{"compound": "Li2NiHfS4", "space_group": "P2/m", "method": "GGA-PBEsol", "cell volume [Å³]": 130.9, "number of atoms in the cell": 8}
{"compound": "Cd3SeTe2", "space_group": "P6_3mc", "method": "bond-order (force field)", "cell volume (12 atoms) [Å³]": 381.1}
{"compound": "δ′-NbN", "space_group": "P6_3/mmc", "method": "r²SCAN", "cell volume [Å³]": 42.62, "number of formula units Z": 2}
{"compound": "Ag4MoO5", "space_group": "I-4", "method": "r2SCAN+U", "cell volume [Å³]": 333.8, "number of formula units Z": 2, "volume per atom [Å³]": 16.69}
{"compound": "Ba4Zn2N2AsP", "space_group": "Pm", "method": "HSE", "cell volume [Å³]": 256.3, "number of formula units Z": 1}
{"compound": "Ba2CrS3", "space_group": "P4/nmm", "method": "r²SCAN", "cell volume (Z = 2) [Å³]": 329.6}
{"compound": "CaCuNiP2", "space_group": "I-4m2", "method": "r²SCAN", "cell volume [Å³]": 146.3, "number of formula units Z": 2}
{"compound": "RbAg3Se2", "space_group": "P-3m1", "method": "HSEsol", "cell volume (6 atoms) [Å³]": 186.5}
{"compound": "pyrite-type ZnS2", "method": "revPBE+D3", "cell volume [Å³]": 202.6, "number of formula units Z": 4, "volume per atom [Å³]": 16.88}
{"compound": "half-Heusler DyNiSb", "method": "GGA-PBEsol", "cell volume (Z = 4) [Å³]": 246.7}
{"compound": "U9C3P2S4", "space_group": "P-3m1", "method": "r²SCAN", "cell volume [Å³]": 360.5, "number of formula units Z": 1}
{"compound": "MnFe2In", "space_group": "P4/mmm", "method": "r²SCAN", "cell volume [Å³]": 58.45, "number of formula units Z": 1}
{"compound": "MgZn5SSe5", "space_group": "Pm", "method": "HSE", "cell volume [Å³]": 276.5, "number of formula units Z": 1, "volume per atom [Å³]": 23.04}
{"compound": "Sc2FeIn", "space_group": "P4/mmm", "method": "GGA-PBEsol", "cell volume [Å³]": 72.35, "number of formula units Z": 1}
{"compound": "VFe3Ni4", "space_group": "I4/mmm", "method": "r2SCAN+rVV10", "cell volume (16 atoms) [Å³]": 179.0}
{"compound": "WReS2Te2", "space_group": "P-3m1", "method": "r2SCAN+D3(BJ)", "cell volume (Z = 2) [Å³]": 249.9}
{"compound": "Ba6Bi2PN", "space_group": "P2_1/c", "method": "r2SCAN+rVV10", "cell volume (Z = 2) [Å³]": 764.0}
{"compound": "IrCoSi", "space_group": "P4/nmm", "method": "DFT-LDA", "cell volume (6 atoms) [Å³]": 71.63, "volume per atom [Å³]": 11.94}
{"compound": "PNO2Br6", "space_group": "C2/m", "method": "optB88-vdW", "cell volume [Å³]": 463.2, "number of formula units Z": 2, "volume per atom [Å³]": 23.16}
{"compound": "CuO", "space_group": "P4_2/mmc", "method": "r²SCAN", "cell volume (4 atoms) [Å³]": 42.94, "volume per atom [Å³]": 10.73}
{"compound": "MnPdPtNi", "space_group": "Pmmm", "method": "PET-OMat-S (machine-learned potential)", "cell volume (Z = 1) [Å³]": 55.50, "volume per atom [Å³]": 13.88}
{"compound": "RbCuTe2Se2", "space_group": "P2_12_12_1", "method": "r²SCAN", "cell volume (Z = 4) [Å³]": 749.5}
{"compound": "TiFe2AlO6", "space_group": "P4/mmm", "method": "GGA-PBEsol", "remark": "doubtful", "cell volume (Z = 1) [Å³]": 97.75, "volume per atom [Å³]": 9.775}
{"compound": "Ni2Mo3Se4", "space_group": "P-1", "method": "r²SCAN", "cell volume (18 atoms) [Å³]": 348.5, "volume per atom [Å³]": 19.36}